rhombohedral Sn2TiSe6 [R-3], free-standing 2D crystal, 2 layers | PBE+D3(BJ) | cleavage energy 0.41 J m-2
hexagonal BN [P-6m2], free-standing 2D crystal, 2 layers | rev-vdW-DF2 | cleavage energy 0.38 J m-2
monoclinic Sn3HfS8 [C2/m], free-standing 2D crystal, 1 layer | r2SCAN+D3(BJ) | cleavage energy 0.29 J m-2
InGaSSe [R3m], sheet, 1 layer | SevenNet-0+D3(BJ) (machine-learned potential) | cleavage energy 0.31 J m-2
monoclinic Mo4Se5S3 [Cm], free-standing 2D crystal, 1 layer | r2SCAN+D3(BJ) | cleavage energy 0.43 J m-2
monoclinic TiZrSe4 [P2/m], free-standing 2D crystal, 3 layers | vdW-DF-C09 (remark: doubtful: it includes the strain energy of another functional's geometry) | cleavage energy 0.46 J m-2
1T-SnSe2 [P-3m1], sheet, 3 layers | PBE+D3(BJ) | cleavage energy 0.37 J m-2
4H-CdI2, free-standing 2D crystal, 3 layers | LDA | cleavage energy 0.13 J m-2
orthorhombic WNbS4 [Pmma], free-standing 2D crystal, 1 layer | optB88-vdW | cleavage energy 0.46 J m-2
trigonal In2SeS [P3m1], free-standing 2D crystal, 4 layers | PET-OMAD-S+D3(BJ) (machine-learned potential) | cleavage energy 0.53 J m-2
aurivilliusite (Hg2OI), free-standing 2D crystal, 1 layer | PBE+D3(BJ) (remark: doubtful: the cell's symmetry or starting geometry may have kept it from a lower structure) | cleavage energy 0.40 J m-2
monoclinic SnSSe [Pm], free-standing 2D crystal, 2 layers | LDA | cleavage energy 0.20 J m-2
tetradymite-type Sb2SeTe2, free-standing 2D crystal, 3 layers | PET-MAD-S 1.6+D3(BJ) (machine-learned potential) | cleavage energy 0.35 J m-2
epsilon-InSe [P-6m2], free-standing 2D crystal, 1 layer | PBE+D3(BJ) | cleavage energy 0.31 J m-2
LiAuI4 [P21/c], sheet, 1 layer | r2SCAN+D3(BJ) | cleavage energy 0.23 J m-2
monoclinic Sn3ZrS8 [C2/m], free-standing 2D crystal, 2 layers | r2SCAN+D3(BJ) | cleavage energy 0.31 J m-2